DFT results

r²SCAN run on monoclinic LaVO4 finished: CBM effective mass = 6.20 m_e